| Compound | Symmetry | Case | Method | Debye temperature Θ_D from the average sound velocity [K] |
|---|---|---|---|---|
| Ag2SiSeTe2 | Cmc21 | - | GGA-PBEsol | 177.4 |
| Hf2PdSi2 | Immm | - | GGA-PBEsol | 401.9 |
| Ta2Nb2FePt | Cmme | 1 + 1 superlattice | GGA-PBEsol | 296.5 |
| MgGa2O4 | Cmce | - | GGA-PBEsol | 547.2 |
| ScGa2YN4 | Pmm2 | - | GGA-PBEsol | 405.4 |
| Al2S2Te | I41md | - | r²SCAN | 301.1 |
| NpSi3 | P4/mmm | - | DFT-LDA | 461.4 |
| Zr2PtIrSi2 | Pmn21 | - | r²SCAN | 430.6 |
| WGeSi | I4mm | - | GGA-PBEsol | 525.3 |
| Na2Li2PtO4 | C2/m | - | GGA-PBEsol | 396.4 |